Simulation summary

Task: estimate the DFT-r2SCAN result for AgAuSe4 (space group P2/c, monoclinic) (at 600 K).
Answer: a-axis lattice thermal conductivity 0.76 W/(m K), b-axis lattice thermal conductivity 0.39 W/(m K) and c-axis lattice thermal conductivity 1.0 W/(m K)